DFT results

With DFT-r2SCAN, we obtain for monoclinic Be1 Cd1 Se1 Te1 (Cc) a unit cell volume (Z = 4) of 400.9 Å³ and a volume per atom of 25.06 Å³.
With MS-PBEl, we obtain for trigonal Al1 V1 W1 (P3m1) a unit cell volume (3 atoms) of 44.12 Å³ and a volume per atom of 14.71 Å³.
With MACE-MPA-0 (machine-learned potential), we obtain for orthorhombic ordered Cu₃Si₀.₅Ge₀.₅ (Pmm2) a unit cell volume of 99.39 Å³, a number of atoms in the cell of 8 and a volume per atom of 12.42 Å³.
With DFT (LDA), we obtain for orthorhombic ordered W₀.₅Mo₀.₅N (Pmm2) a unit cell volume (4 atoms) of 39.33 Å³.
With DFT-r2SCAN, we obtain for hexagonal S2 Sc1 Tl1 (P6₃/mmc) a unit cell volume of 185.7 Å³ and a number of atoms in the cell of 8.
Calculations on D03 triiron aluminide with DFT-r2SCAN (remark: doubtful) yield a unit cell volume (16 atoms) of 193.9 Å³.
Calculations on cubic Tl₂O₃ (thallium(III) oxide) (Ia3̄) with AM05 yield a unit cell volume (Z = 16) of 1199 Å³ and a volume per atom of 14.99 Å³.
With MACE-MPA-0 (machine-learned potential), we obtain for tetragonal C3 Nb1 Ta1 Ti1 (I4mm) a unit cell volume of 131.2 Å³, a number of atoms in the cell of 12 and a volume per atom of 10.93 Å³.
With DFT-HSE06, we obtain for monoclinic Al1 Li2 O4 Rh1 (P2/m) a unit cell volume (8 atoms) of 69.37 Å³.
Calculations on BaIrB (Cmce) with DFT-r2SCAN yield a unit cell volume (24 atoms) of 525.6 Å³.
Calculations on tetragonal C1 Hf1 N3 Ti3 (P4mm) with DFT-PBEsol yield a unit cell volume of 80.65 Å³ and a number of formula units Z of 1.
With DFT-r2SCAN, we obtain for trigonal Bi3 K3 S2 Se4 (P3̄m1) a unit cell volume of 352.9 Å³ and a number of formula units Z of 1.